DFT results

Task: estimate the r2SCAN meta-GGA result for Co7Fe8B2 in P4/mbm, No. 127.
Answer: bulk modulus 199 GPa